Task: estimate the r²SCAN+rVV10 result for Ti2VTeSe4 (space group P3).
Answer: E_form -1.16 eV/atom

Q: What does LDA give for GaSc2Al3N6 (space group P3m1)?
A: The E_form is -1.56 eV/atom.

Q: What does vdW-DF2 give for WRu6Ti5 (space group Cmmm) (remark: doubtful: it includes the strain energy of another functional's geometry)?
A: The E_form is -0.54 eV/atom.

Task: estimate the r2SCAN result for Rb2CdSnO4 (space group I-4).
Answer: E_form -1.57 eV/atom